We ran DFT (r2SCAN) on SnGaZn2Sr in No. 107 and found that its interband part of Im ε(ω) at a photon energy of 3 eV is 18 and its interband part of Im ε(ω) at a photon energy of 5 eV is 4.9. When MnCa5Cl12 in No. 12 is calculated with r²SCAN+U+rVV10, the mean atomic volume is 27 Å3/atom. When TiMnRhPt in F-43m is calculated with DFT (r2SCAN), the net magnetic moment μ is 1.3 μB/atom. When Pmn21 Cu2HgSiS4(110) on R-3m RbTbS2(10-11) is calculated with r²SCAN+rVV10, the work of separation is 0.502 J m⁻², the shortest interatomic distance across the interface is 2.27 Å and the interface dipole is 1.24 eV.